Calculated properties

Gd6H2C3O (C2/m) was studied in DFT (r2SCAN), where its magnetization M equals 3.66 μ_B/atom.